Within DFT (r2SCAN), the 193Ir Mössbauer spectrum of NiIrTe6 in R-3 is found to have a chemical isomer shift of Ir relative to iridium metal of -0.63 mm/s.
The Mössbauer signal from 193Ir nuclei in MgTiIrPt in I-4m2 was studied in DFT (r2SCAN), where its chemical isomer shift of Ir relative to iridium metal equals 0.72 mm/s.